DFT results

r2SCAN+rVV10 run on TiO2(B) finished: unit cell volume (24 atoms) = 283.9 Å³
HSE06+D3 run on TiS3 [P21/m] finished: unit cell volume (Z = 2) = 138.7 Å³, volume per atom = 17.34 Å³
BLYP run on RbMg2AsSe [I-4m2] finished: unit cell volume = 342.9 Å³, number of formula units Z = 2, volume per atom = 34.29 Å³
r2SCAN run on Pt3Sb [I4/mmm] finished: unit cell volume = 269.6 Å³, number of formula units Z = 4
PBE run on AlP [C2/m] finished: unit cell volume = 172.2 Å³, number of formula units Z = 4, volume per atom = 21.53 Å³
r2SCAN+U run on V2O3F [Cmcm] finished: unit cell volume = 506.9 Å³, number of atoms in the cell = 48, volume per atom = 10.56 Å³
r2SCAN run on SrHg2 [P6/mmm] finished: unit cell volume (Z = 1) = 85.89 Å³
r2SCAN run on SrRh2O4 [Pnma] finished: unit cell volume = 321.4 Å³, number of formula units Z = 4, volume per atom = 11.48 Å³
r2SCAN run on Ga2N [Cm] finished: unit cell volume = 503.6 Å³, number of atoms in the cell = 36, volume per atom = 13.99 Å³
SevenNet-l3i5 (machine-learned potential) run on rutile-type RuO2 finished: unit cell volume (6 atoms) = 64.81 Å³
r2SCAN+rVV10 run on HgGa2Br6 [C2/c] finished: unit cell volume = 1184 Å³, number of atoms in the cell = 36, volume per atom = 32.89 Å³
vdW-DF-C09 run on In2Al2PBi3 [R3m] finished: unit cell volume (hexagonal axes, Z = 3) = 772.2 Å³
r2SCAN run on Ni3Zr8N8S8 [R-3m] finished: unit cell volume (hexagonal axes, Z = 3) = 1208 Å³
r2SCAN+D3(BJ)-ATM run on LiLuC2O6 [R-3] finished: unit cell volume (hexagonal axes, Z = 3) = 307.8 Å³
r2SCAN+SOC run on Ca3Sn2PbSe6 [C2/m] finished: unit cell volume (Z = 2) = 651.6 Å³
PBEsol run on MgPt4PdSb [P4/mmm] finished: unit cell volume (Z = 1) = 116.5 Å³